Calculated properties

[r2SCAN] SrCuScF6 (P21): average volume per atom = 13.7 Å3/atom
[r2SCAN] Ba2Au2Ga (C2/m): imaginary part of the dielectric constant due to interband transitions at 0.5 eV = 66, imaginary part of the dielectric constant due to interband transitions at 0.75 eV = 43, imaginary part of the dielectric constant due to interband transitions at 1 eV = 34, imaginary part of the dielectric constant due to interband transitions at 1.25 eV = 25, imaginary part of the dielectric constant due to interband transitions at 1.5 eV = 20, imaginary part of the dielectric constant due to interband transitions at 2 eV = 11
[r2SCAN] Zr2Fe2Ir2GaAl (P-4m2): average volume per atom = 15.4 Å3/atom
[r2SCAN] GeO2 (C2/c): electron effective mass m* along a direction tilted 10° from the reciprocal axis a* = 0.42 m_0, effective mass m_n* for electrons 10° away from the c axis = 0.52 m_0, electron effective mass along the b axis = 0.60 m_0
[r2SCAN] V3Te4Se2 (C2/m): mean-field ordering temperature = 750 K, Θ_CW = 744 K
[PBEsol] BaZrO3 (barium zirconate) (I4/mcm), +3% biaxial strain in the (001) plane: lowest optical-branch frequency at the BZ center (negative for an imaginary mode) = -71.23 cm-1, mean high-frequency relative permittivity = 4.936, n_avg (long-wavelength limit, mean over directions) = 2.222, extraordinary minus ordinary refractive index = 0.013 [experiment: unstrained BaZrO3 (Pm-3m): electronic permittivity 4]
[HSE06] Cs2NpO4 (cesium neptunate) (I4/mmm): computed min. direct gap = 3.32 eV, computed SOC-corrected band gap = 2.79 eV
[r2SCAN] spinel HgAl2S4: EFG V_zz (Hg) = 0.00 ×10²¹ V/m², EFG V_zz (Al) = -0.53 ×10²¹ V/m², asymmetry parameter η of the Al EFG tensor = 0.00, magnitude of e²qQ/h at the Al site = 1.88 MHz, highest ν_NQR(Al) = 0.565 MHz, EFG V_zz (S) = 3.47 ×10²¹ V/m²
[r2SCAN] C15H16N2O6 (P21): band gap E_g neglecting spin-orbit coupling (r2SCAN) = 3.42 eV
[r2SCAN] Ta6WRh (I4/mmm): DOS at the Fermi level (SOC included) = 0.57 per eV per atom, cohesive energy E_c including the spin-orbit interaction = 7.44 eV atom⁻¹
[PBEsol] La4ON2 (R-3m): heat of formation = -1.68 eV atom⁻¹
[WC] Pd6SnSb2 (P-62m), (10-10) slab, 19.3 Å film: DOS within ~0.2 eV of E_F = 0.369 states/eV per atom
[PET-OMat-S (machine-learned potential)] VPd2Pt2 (P4/n), 2 + 2 superlattice: Voigt–Reuss–Hill shear modulus = 71.33 GPa, Young's modulus E in the Hill approximation = 191.2 GPa, ν_H = 0.340, v_L (polycrystal) = 4.498 km/s, transverse sound velocity v_t of the polycrystalline aggregate = 2.215 km/s, Debye temperature from elastic constants = 300.6 K
[r²SCAN with HSE06 band edges] wurtzite beryllium selenide, beryllium-site copper (Cu_Be), in the growth that favours it most (remark: further charges may be stable): energy of defect formation with the Fermi level at the gap centre = -0.30 eV
[r²SCAN+rVV10] Pt(111) [Fm-3m] covered by CoSn(20-21) [P6/mmm]: ideal work of separation = 3.52 J m-2, shortest interfacial contact distance = 2.50 Å, Φ(CoSn) − Φ(Pt) = -1.13 eV
[r2SCAN] ScFeGe (P-62m): minimum Fe–Ge interatomic distance = 2.47 Å, minimum Sc–Ge interatomic distance = 2.75 Å